DFT results

r2SCAN+rVV10 gives RbPbIrBr6 (space group P-31c, #163) a d_NN(Ir–Br) of 2.50 Å, a d_NN(Pb–Br) of 3.04 Å and a d_NN(Rb–Br) of 3.33 Å.